First-principles data

Calculations on V2FeNiGe2 (space group P-4m2) (temperature: 300) with r²SCAN yield a LTC in the direction of easiest heat flow at 300 K from the phonon Boltzmann equation at the r2SCAN level of 25.91 W/m-K, a lattice contribution to the thermal conductivity at 300 K (directional average, single isotope per element, r2SCAN + BTE) of 26.11 W/m-K, a four-phonon scattering fraction for heat-carrying modes at 300 K from the Boltzmann transport equation with r2SCAN of 3.0 %, a mean free path above which phonons carry half of the heat at 300 K (Boltzmann transport, r²SCAN) of 59.1 nm, a lattice contribution to the thermal conductivity along a at 300 K (Boltzmann transport, r2SCAN functional) of 25.91 W/m-K and a κ_lat,b (300 K, BTE, r2SCAN) of 25.91 W/m-K.
With r²SCAN, we obtain for TlV3O8 (space group P21/m) a LTC in the direction of easiest heat flow at 300 K from the phonon Boltzmann equation at the r2SCAN level of 1.68 W/m-K.